{"formula": "TaNiPt2", "sg": "Pmmn", "case": "(012) surface, no spin", "xc": "r²SCAN", "work function φ [eV]": 5.08}
{"formula": "Cu1 Hf2 In1", "sg": "I4/mmm", "case": "(100) surface, d_slab = 6.6 Å", "xc": "r²SCAN", "work function φ [eV]": 4.16}
{"formula": "Pd2 Se3", "case": "neutral palladium-site vacancy (V_Pd) in a sheet, supercell of 20 atoms", "xc": "LDA", "work function φ [eV]": 5.42}
{"formula": "Na1 Pd1 Rh1 Sb1", "sg": "P4/nmm", "case": "(101) surface", "xc": "PBEsol", "work function φ [eV]": 2.71}